{"compound": "HfTiOs2As2", "space_group": "Amm2", "system": "+0.5% biaxial strain in the (100) plane", "method": "DFT (LDA)", "distance from As to its farthest first-shell neighbor [Å]": 2.848, "out-of-plane strain ε⊥ for the (100) orientation [%]": -0.625}